- ZnAl2Se3S (space group P1): r2SCAN electron effective mass along an axis tilted 3 degrees from [110] 0.20 m_e, electron effective mass along an axis tilted 8 degrees from [1−10] 0.25 m_e, effective mass of electrons at an angle of 8° to the normal of the ab plane 0.39 m_e
- ThAu2Si2 (space group I4/mmm), (001) surface, ending in half a plane of Au over Si: r2SCAN work function Φ 4.05 eV
- CsK2AgS2 (space group Pnnm): r2SCAN with spin–orbit coupling bandgap (r2SCAN, SOC included) 2.74 eV
- rhombohedral RbLuSe2(10-14) on monoclinic La2SiO5(100): r2SCAN+rVV10 with HSE06 band edges valence band lineup (RbLuSe2 measured from La2SiO5) 2.08 eV, conduction band lineup (RbLuSe2 measured from La2SiO5) -1.50 eV
- Fm-3m Al(100) on Pm-3m CsPbCl3(100), fit 3: r2SCAN+rVV10 minimum interfacial distance 2.35 Å, potential step due to the interface dipole 0.328 eV
- Pt3PdFe4 (space group P4mm): PBEsol K0 223 GPa
- crystalline Ni3Ru/a-HfO2: r2SCAN with HSE06 band edges (remark: a learned potential made the glass; doubtful) Schottky barrier Φp 3.558 eV
- Ba2LaTaO6 (space group C2/m): PBEsol K0 132 GPa
- NbVO4 (space group I4_1md), O 1s XPS peak: r2SCAN+U binding energy EB (E_VBM = 0) 529.36 eV
- RbScGaF7 (space group Amm2), +1.2% uniaxial strain along [001]: HSE06 cell length a 3.977 Å, b-axis length 6.353 Å, lattice constant c 10.89 Å, calculated density 4.022 g/cm³, average distance from each atom to its closest neighbor 2.075 Å, minimum first-shell coordination distance d_min of Rb 2.830 Å
- SrCu6Zn6 (space group Immm): r2SCAN Sr 4d partial density of states at the Fermi level per eV per Sr atom 0.80, Cu 3d partial density of states at the Fermi level per eV per Cu atom 0.083, Zn 3d partial density of states at the Fermi level per eV per Zn atom 0.006
- Ba4GaNbO8 (space group P2_1/c): HSE06 theoretical band gap Eg 4.69 eV
- chalcopyrite BeGeP2: r2SCAN net spin moment 0.00 Bohr magnetons per atom
- Tl2CuCrBr6 (space group Fm-3m): r2SCAN+U+rVV10 electric field gradient Vzz at Cr 0.32 ×10²¹ V/m², ηQ(Cr) 0.00, absolute value of eQV_zz/h at the chromium nucleus 1.15 MHz, highest nuclear quadrupole resonance frequency of chromium 0.575 MHz, electric field gradient Vzz at Br 31.1 ×10²¹ V/m², ηQ(Br) 0.00
- RbFeScS3 (space group Cmcm): r2SCAN energy above hull (E_hull) 20 meV per atom, cohesive energy Ec 4.58 eV atom⁻¹, calculated density 3.32 g/cm³
- Ni2WO6 (space group P2/c): r2SCAN+U theoretical band gap Eg 2.20 eV
- Cr6Ni16Si7 (space group Fm-3m): r2SCAN Cr 3d partial density of states at the Fermi level per eV per Cr atom 0.65, Ni 3d partial density of states at the Fermi level per eV per Ni atom 0.53, Si 3p partial density of states at the Fermi level per eV per Si atom 0.30
- Mg3Ni20B6 (space group Fm-3m): r2SCAN K0 215 GPa
- MFM-300(V(III)) (C16H8O10V2): r2SCAN+rVV10 and HSE06 longitudinal piezoelectric e constant maximised over direction 0.00 C/m², piezoelectric coefficient d33 maximized over crystal orientation 0.0 pC/N, highest piezoelectric d constant for shear deformation 1.8 pC/N, hydrostatic piezoelectric strain coefficient (magnitude) 0.0 pC/N, maximum g33 over all directions 0.0 mV m/N, highest thickness coupling coefficient k_t² 0.0 %
- Ce3PbSn6 (space group Cmmm): r2SCAN mean Bader charge on cerium atoms 1.32 e, mean Bader charge on lead atoms -0.37 e, mean Bader charge on tin atoms -0.60 e
- BeAl2SiN4 (space group I-42m): r2SCAN E_form -1.47 eV atom⁻¹
- Ni2PtSi (space group I4/mcm): r2SCAN V/N 11.9 Å3/atom
- Sc3PtAu2 (space group P4/mmm): r2SCAN D(EF) with spin-orbit interaction 0.58 per eV per atom
- zinc azide (Zn(N3)2) (space group C2): r2SCAN elastic stiffness constant C46 1.0 GPa
- Zr2Co2Ag (space group Immm): EAM (force field) (remark: doubtful: it relaxed to a cell whose proportions differ from the given one's by over 8%) frequency of the lowest Γ-point optical mode (negative values denote imaginary frequencies) 14.34 1/cm
- In2GaTe2Se (space group P-3m1), under biaxial strain of +3% in the (11-20) plane: r2SCAN (remark: doubtful) electronic DOS in a window of about ±0.2 eV centered on the Fermi energy 0.418 states/eV per atom
- hafnium disulfide (HfS2) (space group P6_3/mmc), free holes: HSE06 with spin–orbit coupling max. power factor/τ (T = 300 K) 26 ×10¹⁰ W/(m K² s), max. power factor/τ (T = 600 K) 50 ×10¹⁰ W/(m K² s), max. power factor/τ (T = 900 K) 70 ×10¹⁰ W/(m K² s)
- ZrGeTe4 (space group Cmc2_1): HSE06 with spin–orbit coupling intrinsic thermopower at 600 K -46 μV K⁻¹, intrinsic thermopower at 900 K -32 μV K⁻¹
- PtTe2 on MoSeTe: r2SCAN+rVV10 interfacial binding energy (Eb) 15.48 meV/Å^2, interlayer distance d 3.849 Å, interface dipole barrier 0.133 eV
- Cu2Sb2S5 (space group C2/m): r2SCAN+rVV10 shortest Cu–S distance 2.23 Å, shortest Sb–S distance 2.46 Å
- Cs3GeSe3 (space group C2/m): r2SCAN+rVV10 occupied Se 4p band center relative to the valence band maximum -1.28 eV
- CaCuMg30O32 (space group P4/mmm), temperature: 600 K: r2SCAN cubic-to-harmonic force ratio in percent at classical thermal displacements 18, 100 × τ_4ph⁻¹/τ_total⁻¹ for heat-carrying modes 8